Ba3N8O6P6 [P-3, no. 147], O_N defect, Wyckoff site 6g, x = 0.02, y = 0.33, z = 0.4
functional: r²SCAN with HSE06 band edges
(−/+) thermodynamic transition level above the valence band edge: 3.41 eV
(−/+) thermodynamic transition level below the conduction band edge: 2.62 eV

2H-MoSe2, Nb_Mo defect
functional: r²SCAN+rVV10 with HSE06 band edges
(−/0) thermodynamic transition level above the valence band edge: 0.08 eV
(−/0) thermodynamic transition level below the conduction band edge: 1.31 eV

ScVO4 [Cmcm], O vacancy, site 8f at 0 0.24 0.04
functional: HSE06 hybrid DFT
remark: further charges may be stable
(+/2+) thermodynamic transition level above the valence band edge: 2.03 eV
(+/2+) thermodynamic transition level below the conduction band edge: 2.60 eV

ferroelectric LiO3Ta [R3c, no. 161], O_i defect
functional: r²SCAN with HSE06 band edges
(0/+) thermodynamic transition level above the valence band edge: 1.52 eV
(0/+) thermodynamic transition level below the conduction band edge: 3.86 eV
(2−/0) thermodynamic transition level above the valence band edge: 2.79 eV
(2−/0) thermodynamic transition level below the conduction band edge: 2.59 eV

3C-CSi, nearest-neighbor H_i–v_C pair
functional: HSE06 hybrid DFT
(0/+) thermodynamic transition level above the valence band edge: 2.06 eV
(0/+) thermodynamic transition level below the conduction band edge: 0.17 eV

AlInO4Zn [Cmcm, no. 63], v_O defect, Wyckoff site 8g, x = 0.24, y = 0.51, z = 0.25
functional: DD-RSH-CAM
remark: further charges may be stable
(0/2+) thermodynamic transition level above the valence band edge: 3.56 eV
(0/2+) thermodynamic transition level below the conduction band edge: 1.33 eV

monoclinic SiAs [C2/m], Sn on As's site, site 4i at 0.04 0 0.32
functional: r²SCAN+rVV10 with HSE06 band edges
(−/0) thermodynamic transition level above the valence band edge: 0.08 eV
(−/0) thermodynamic transition level below the conduction band edge: 1.44 eV

HfZrO4 [Pc], Ta on Hf's site, an ordered alloy
functional: r2SCAN meta-GGA
remark: some electrons of Ta_Hf(-3) may be the host's own; some electrons of Ta_Hf(-4) may be the host's own
(4−/3−) thermodynamic transition level above the valence band edge: 4.63 eV

trigonal Te [P3121, no. 152], O_Te defect
functional: HSE06 hybrid DFT
(2−/0) thermodynamic transition level above the valence band edge: 0.52 eV

MgHg2S3 [Cmc21], S on Hg's site
functional: HSE06 hybrid DFT
remark: further charges may be stable
(0/2+) thermodynamic transition level above the valence band edge: 0.76 eV
(0/2+) thermodynamic transition level below the conduction band edge: 0.99 eV
(2−/0) thermodynamic transition level above the valence band edge: 1.38 eV
(2−/0) thermodynamic transition level below the conduction band edge: 0.38 eV

BeZnSi2P4 [I-4], Si vacancy, site 2b at 0 0 0.5
functional: r²SCAN with HSE06 band edges
remark: further charges may be stable
(+/2+) thermodynamic transition level above the valence band edge: 0.43 eV
(+/2+) thermodynamic transition level below the conduction band edge: 1.54 eV
(0/+) thermodynamic transition level above the valence band edge: 0.68 eV
(0/+) thermodynamic transition level below the conduction band edge: 1.29 eV
(3−/0) thermodynamic transition level above the valence band edge: 1.94 eV
(3−/0) thermodynamic transition level below the conduction band edge: 0.03 eV

marcasite-type OsTe2, O_Te defect
functional: HSE06 hybrid DFT
(−/0) thermodynamic transition level above the valence band edge: 1.08 eV
(−/0) thermodynamic transition level below the conduction band edge: 0.04 eV

Li(NH3)BH4 [Pnma], C on N's site
functional: HSE06 hybrid DFT
(0/+) thermodynamic transition level above the valence band edge: 3.91 eV
(0/+) thermodynamic transition level below the conduction band edge: 3.47 eV
(−/0) thermodynamic transition level above the valence band edge: 5.16 eV
(−/0) thermodynamic transition level below the conduction band edge: 2.22 eV

GeMg2Se4 [Pnma, no. 62], v_Se defect, 8d: 0.17, 0.52, 0.25
functional: DD-RSH-CAM
remark: further charges may be stable
(+/2+) thermodynamic transition level above the valence band edge: 1.10 eV
(+/2+) thermodynamic transition level below the conduction band edge: 1.82 eV
(0/+) thermodynamic transition level above the valence band edge: 1.13 eV
(0/+) thermodynamic transition level below the conduction band edge: 1.79 eV

CsSm(CO3)2 [C2/c], interstitial H
functional: HSE06 hybrid DFT
remark: 4f levels left out
(−/+) thermodynamic transition level above the valence band edge: 3.79 eV
(−/+) thermodynamic transition level below the conduction band edge: 2.25 eV

non-crystalline silicon-nitrogen-oxygen (40 at.% Si, 40 at.% N and 20 at.% O), N_i defect, averaged over sites
functional: HSE06 hybrid DFT
remark: this method failed its lab check in oxides; a learned potential made the glass
(0/+) thermodynamic transition level above the valence band edge: 1.17 eV
(0/+) thermodynamic transition level below the conduction band edge: 3.52 eV
(−/0) thermodynamic transition level above the valence band edge: 1.50 eV
(−/0) thermodynamic transition level below the conduction band edge: 3.19 eV
(2−/−) thermodynamic transition level above the valence band edge: 3.36 eV
(2−/−) thermodynamic transition level below the conduction band edge: 1.32 eV